DFT results

Task: estimate the r2SCAN+rVV10 with HSE06 band edges result for Fe on the Al site (FeAl) in Sr$_3$AlP$_3$ (Cmce, #64).
Answer: 0–0 transition energy for hole capture starting from charge state -1 1.42 eV, lattice relaxation energy for hole capture by the -1 charge state 0.35 eV, mean phonon energy E$_{ph}$ for capture of a hole by the -1 charge state 31 meV, lower-bound Huang-Rhys factor for capture of a hole by the defect with charge -1 11.2, classical barrier height E$_b$ for nonradiative h⁺ capture at q = -1 0.81 eV and PL peak position for radiative hole capture by the -1 charge state 1.07 eV

Task: estimate the r2SCAN with HSE06 band edges result for a S vacancy in kesterite Ag2ZnGeS4.
Answer: ZPL energy for electron capture by the +1 charge state 1.51 eV, reorganization energy for electron capture by the q = +1 defect 0.52 eV, average phonon energy ⟨ħω⟩ for electron trapping at a defect of charge +1 30 meV, Huang–Rhys factor S (lower bound, electron capture, q = +1) 17.5, classical electron capture barrier ΔE$_b$ (initial charge +1) 0.47 eV and peak emission energy E$_{em}$ for electron capture at charge +1 (if radiative) 0.99 eV

Task: estimate the r2SCAN+rVV10 with HSE06 band edges result for interstitial S (S$_{\mathrm{i}}$) in aluminum thiophosphate (AlPS$_4$) (P$\bar{4}$2c, #112).
Answer: 0–0 transition energy for hole capture starting from charge state -2 2.50 eV, lattice relaxation energy for hole capture by the -2 charge state 0.60 eV, mean phonon energy E$_{ph}$ for capture of a hole by the -2 charge state 34 meV, lower-bound Huang-Rhys factor for capture of a hole by the defect with charge -2 17.7, classical barrier height E$_b$ for nonradiative h⁺ capture at q = -2 1.52 eV and PL peak position for radiative hole capture by the -2 charge state 1.91 eV

Q: What does r2SCAN+rVV10 with HSE06 band edges give for vanadium on the Ge site in GeSiS$_3$ (P2$_1$/c, #14) (remark: further charges may be stable)?
A: The ZPL energy for electron capture by the +1 charge state is 2.10 eV, the reorganization energy for electron capture by the q = +1 defect is 0.48 eV, the average phonon energy ⟨ħω⟩ for electron trapping at a defect of charge +1 is 37 meV, the Huang–Rhys factor S (lower bound, electron capture, q = +1) is 13.0, the classical electron capture barrier ΔE$_b$ (initial charge +1) is 1.38 eV and the peak emission energy E$_{em}$ for electron capture at charge +1 (if radiative) is 1.62 eV.